| Compound | Space group | Case | Functional | Bulk modulus B$_{0}$ [GPa] |
|---|---|---|---|---|
| Sn5Se7 | C2/m | - | r²SCAN+rVV10 | 36 |
| HfTiFe$_{4}$Al$_{2}$ | #129 | 2 + 2 superlattice | PET-OMat-S (machine-learned potential) | 162 |
| Ba4Pd3Si | Pmm2 | - | r²SCAN | 28 |
| In$_{6}$Al$_{2}$N$_{4}$AsP$_{3}$ | #8 | - | PET-OMat-S (machine-learned potential) | 63 |
| SrRhGa | #129 | - | r²SCAN | 41 |
| BAl2P2As | P3m1 | - | GGA-PBEsol | 94 |
| Mg$_{2}$HfS$_{3}$O | #8 | - | MACE-MPA-0 (machine-learned potential) | 32 |
| PtSe$_{2}$ | #166 | - | r²SCAN+rVV10 | 44 |